Simulation summary

compound & space group & system & observed & functional & remark & result \\
\hline
geikielite (magnesium titanate) & - & Ti 2p3/2 & - & HSE06 & - & EB referred to the valence-band maximum (VBM) 454.84 eV \\
half-Heusler MnPtSn & - & - & - & r2SCAN & - & G 31 GPa; elastic modulus (E) 86 GPa \\
Cu2 Se4 Ta1 & P4̄2m & - & - & r2SCAN+rVV10 & - & μ_Cu 0.10 μB; μ_Se 0.07 μB \\
F5 Hg1 Rb2 & C2/c & - & - & r2SCAN & - & splitting between the top valence band and the next same-spin band 0.22 eV \\
Ta2VMn3 & P4/mmm & - & - & r2SCAN & - & L* 82; a* (CIELAB colour) 2; b* (CIELAB color) 0.00; CIELAB chroma C* 2 \\
CdZn2In2O6 & R3m & -3% biaxial strain in the (11-20) plane & - & HSE06 & - & lowest q = 0 optical phonon frequency ν_opt (minus sign if imaginary) 41.50 cm^-1 \\
ordered Ta₀.₂₅Nb₀.₇₅P₂ & P1 & biaxial ε∥ = +3.6%, (001) plane & - & r2SCAN & - & cell volume per atom 17 Å³/atom \\
ordered Hf₀.₂₅Zr₀.₇₅WN & I4mm & - & - & r2SCAN & - & cell volume per atom 13 Å³/atom \\
ordered Sr₀.₅Ca₀.₅AuGa & P3̄m1 & -1.5% [11̄00] uniaxial strain & - & r2SCAN & without LO-TO splitting & highest phonon wavenumber at q = 0 (without LO–TO splitting) 210 cm^-1 \\
KCu2NbSe4 & Ama2 & Mg on Cu's site, site 4a at 0 0 0.26 & - & HSE06 & - & (1+/0) defect level above the top of the valence band 1.50 eV; (1+/0) defect level below the bottom of the conduction band 0.72 eV \\
Pnma NiGe(001) on P63/mmc MoSe2(0001) & - & - & - & r2SCAN+rVV10 & - & shortest interatomic distance across the interface 2.61 Å; interfacial dipole energy 0.12 eV \\
hexagonal CuScO₂ (101̄0) deposited on orthorhombic InGaN₂ (010) [wurtzite (10-10)] & - & - & - & r2SCAN+rVV10 with HSE06 band edges & - & barrier height for holes going from CuScO₂ to InGaN₂ 0.18 eV; barrier height for electrons going from InGaN₂ to CuScO₂ 2.24 eV \\
Ag1 Au1 F6 Pd1 & P4₂nm & hole transport & - & r2SCAN+SOC & The undoped crystal's own electrons and holes change the coefficient by 10 μV/K or more up to 10¹⁸ per cm³ at 300 K, up to 10²⁰ at 600 K and up to 10²¹ at 900 K, and the second set's often at heavier doping and lower temperature too. Those values, of which some even have their sign reversed, hang on the gap, and on giving electrons and holes the same relaxation time. r2SCAN usually makes a gap too narrow. HSE06 gives these bands a gap of 1.04 eV; The holes are so heavy that they may hop rather than move in bands, which the calculation assumes & (S²σ/τ)_max at T = 300 K 10 ×10¹⁰ W/(m K² s); (S²σ/τ)_max at T = 600 K 11 ×10¹⁰ W/(m K² s); (S²σ/τ)_max at T = 900 K 8.9 ×10¹⁰ W/(m K² s) \\
Ag1 F6 Ir1 Pd1 & P4₂nm & - & - & r2SCAN & - & electron DOS effective mass 15 m_e; effective conduction band density of states (300 K) 1.4e+21 per cm³; energy separation to the next conduction band of the same spin 0.00 eV; effective mass (holes) 9.2 m_e; density-of-states mass md* for holes 6.8 m_e; Nv at 300 K 4.4e+20 per cm³ \\
HfZrCo & Fddd & - & - & r2SCAN & - & magnitude of the Co spin magnetic moment with spin-orbit coupling 0.67 μB \\
BGO (bismuth germanate) & - & - & band gap 4.1 eV (eulytite, 298 K, approximate value) & r2SCAN+rVV10 & - & calculated minimum direct energy gap 4.19 eV \\
Au1 Ir2 Mg2 Sc5 & P4/mbm & - & - & r2SCAN & - & electron occupation of the 3d subshell per scandium atom 1.9; DOS-weighted average of E − EF over occupied Sc 3d states -2.00 eV; electron occupation of the 5d subshell per iridium atom 8.2; DOS-weighted average of E − EF over occupied Ir 5d states -2.90 eV; electron occupation of the 5d subshell per gold atom 9.6; DOS-weighted average of E − EF over occupied Au 5d states -5.29 eV \\
N2 O2 Pt1 & R3̄m & - & - & HSE06+BSE & - & excitation energy of the lowest-lying bright excitonic state 3.242 eV; refractive index at 589 nm including excitonic effects 2.420 \\
TiNiSi-type MnCoSi & - & (1 0 1)-oriented surface, MnSi-terminated, with Mn beneath & - & r2SCAN & - & specific surface energy 1.9 J m⁻² \\
ordered Mn₂CoSn₀.₅Si₀.₅ & P4̄m2 & superlattice, 1/1 stacking & - & LDA & - & magnetization M 0.7 μ_B/atom \\
C11H14Cl3NO6 & P21 & - & - & r2SCAN+rVV10 & - & average atomic basin volume of carbon from Bader analysis 6.7 Å3; average atomic basin volume of hydrogen from Bader analysis 6.1 Å3; average atomic basin volume of oxygen from Bader analysis 14.1 Å3; average atomic basin volume of nitrogen from Bader analysis 16.7 Å3; average atomic basin volume of chlorine from Bader analysis 28.8 Å3 \\
Fd-3m HfMo2(111) on P63/mmc Al5C3N(0001) & - & - & - & r2SCAN+rVV10 & - & shortest interatomic distance across the interface 2.35 Å; interfacial dipole energy 1.06 eV \\
Ir1 Ni2 Pt1 & R3̄m & - & - & r2SCAN & - & average Bader charge of Ni 0.33 e; average Bader charge of Ir -0.31 e; average Bader charge of Pt -0.36 e \\
Cu2 Ge1 Mg1 Se4 & I4̄ & - & - & N12-SX & - & calculated lowest direct band-gap energy E_dir 1.412 eV; median ħω of optical transitions 5.083 eV \\